First-principles data

Within r2SCAN meta-GGA, Ag2MnAsS4 in I-4 is found to have an energy above hull of 89 meV/atom, a cohesive energy of 3.27 eV/atom, a states at Fermi level of 0.019 per eV per atom, an unenhanced Sommerfeld coefficient of 0.40 mJ/(mol K²) and a density of 4.35 g/cm³. Within r2SCAN meta-GGA, Ba6PtAu2S in R3 is found to have an energy above hull of 71 meV/atom, a cohesive energy of 3.73 eV/atom, a states at Fermi level of 0.51 per eV per atom, an unenhanced Sommerfeld coefficient of 12.0 mJ/(mol K²), a density of 5.74 g/cm³ and a formation energy with spin-orbit coupling of -0.945 eV/atom. LaY2Se4 in Cmcm was studied in r²SCAN+rVV10, where its energy above hull equals 1 meV/atom, its cohesive energy equals 5.63 eV/atom, its states at Fermi level equals 0.29 per eV per atom, its unenhanced Sommerfeld coefficient equals 4.76 mJ/(mol K²) and its density equals 5.59 g/cm³. HfPdPtAu in I-4m2 was studied in r2SCAN meta-GGA, where its energy above hull equals 10 meV/atom, its cohesive energy equals 5.74 eV/atom, its states at Fermi level equals 0.28 per eV per atom, its unenhanced Sommerfeld coefficient equals 2.64 mJ/(mol K²), its density equals 16.96 g/cm³ and its formation energy with spin-orbit coupling equals -0.856 eV/atom.